DFT results

- Ga2Se2S [Cc]: DFT-HSE06 calculated energy gap 2.7 eV
- trinickel aluminide (Ni₃Al) [No. 139]: DFT-r2SCAN calculated energy gap 0.0 eV; vs expt.: Ni3Al (Cu3Au type, Pm-3m): band gap = 0 eV (a metal, no gap)